Simulation summary

trigonal InGaTeO6 in P312; HSE06; unit cell volume (9 atoms) 102.5 Å³
Re3Ir5 in Pmm2; PBEsol; unit cell volume 113.6 Å³; number of formula units Z 1; volume per atom 14.20 Å³